DFT results

formula  space group  case  functional  result
Th4NSe3  Cmmm  -  r²SCAN  volume 24.2 Å³/atom
Mg2Fe2Re2O9  P-3c1  -  r²SCAN  largest site-resolved magnetic moment 3.68 μB; spontaneous magnetization 0.00 T; ferromagnetic stabilization energy relative to the lowest competing magnetic order -40 meV per magnetic atom
C30H40FeN2S6  P-1  -  r2SCAN+rVV10  local magnetic moment on Fe 1.04 μB
InW2O2F6  Cm  -  r2SCAN+U  energy above the hull (EAH) 103 meV per atom; mass per unit volume 6.27 g/cm³
TaSb2(20-1) (C2/m) grown on PdGe(011) (Pnma)  -  -  r2SCAN+rVV10  work of separation 1.49 J m⁻²; closest atomic contact across the interface 2.67 Å; work function difference (TaSb2 minus PdGe) 0.14 eV
CuAlBr4 (copper(I) tetrabromoaluminate)  I-4  -  HSE06  bulk modulus B0 6 GPa
Na4La3CeS8  R-3m  at 300 K  r2SCAN+rVV10  frequency ω at which the normalized cumulative κL reaches 50% 57 1/cm; frequency ω at which the normalized cumulative κL reaches 90% 107 1/cm
Ba6IrAu  C2  -  isotropic Eliashberg theory in r2SCAN  Tc obtained from the isotropic Eliashberg equations with the r²SCAN functional 0.0 K